Crystal & Space group & Case & Functional & Elastic Debye temperature [K] \\
\hline
CsRbAg2S2 & P4mm & - & PBEsol+D4 & 186.0 \\
ordered Sc₀.₅In₀.₅N & R3̄m & - & DFT (PBEsol) & 594.7 \\
LuPo & R3̄m & - & DFT (PBEsol) & 161.9 \\
KBa₂TlI₆ & R3 & - & DFT (PBEsol) & 72.76 \\
InPd₂SnBi & C2/m & - & DFT (PBEsol) & 191.5 \\
MgHf3Ir2NiIn2 & Amm2 & - & DFT (PBEsol) & 272.1 \\
Sc8Sn3GeSe4 & R-3m & - & PET-OMAD-S (machine-learned potential) & 290.5 \\
BeZnCd₂SeTe₃ & Cm & - & hybrid DFT (HSE06) & 210.7 \\
VPt₃ & Pm3̄m & - & vdW-DF-C09 & 357.9 \\
MgHgSn₂P₄ & I4̄ & - & DFT (PBEsol) & 272.8 \\
V₂In & I4/mmm & - & hybrid DFT (HSE06) & 467.5 \\
BaAu₂SiSe₄ & I222 & - & DFT (PBEsol) & 133.4 \\
orthorhombic PdSi & - & - & HISS & 411.1 \\
Ti₂Au₂AlTl & P4̄m2 & - & HISS & 278.7 \\
Ag2ScAlO4 & P2/m & 1 + 1 superlattice & DFT (PBEsol) & 420.9 \\
KHI₂ & I4/mcm & - & DFT (PBEsol) & 128.6 \\
MgZr₂Sn & P4/mmm & - & DFT (PBEsol) & 327.0 \\
Pd₄AuSn & C2 & - & PET-OMat-S (machine-learned potential) & 216.9 \\
ZnAu₂Al & P4/mmm & - & DFT (PBEsol) & 153.0 \\
Al2TeSe4 & I4/m & - & DFT (PBEsol) & 241.0 \\